r2SCAN+rVV10 gives SnMgLi<sub>2</sub>Se<sub>4</sub> (space group Aem2) a total spin moment of 0.00 μB per formula unit.
PBEsol predicts that TaHfCrC<sub>3</sub> (space group Imm2) (remark: another spin order may be lower) has a total spin moment of 1.90 μB per formula unit.